First-principles data

BaCF₂O₃Zn (#176) by AMSET without the carriers' screening of phonons (r²SCAN's bands fitted to HSE06's, with spin-orbit coupling) -> POP share of the total electron scattering rate at 900 K (pure crystal) 99 %, AMSET n-type PF_best/PF_worst at 900 K and the optimal doping for the best axis 1.3, (S²σ)_max along the best-performing axis (n-type, T = 900 K, AMSET) 1.4 μW/(cm K²), AMSET n-type conductivity at 900 K for n = 10¹⁹ cm⁻³ 5 S/cm, AMSET-calculated mobility at 900 K for an electron concentration of 10¹⁹ cm⁻³ 3 cm² V⁻¹ s⁻¹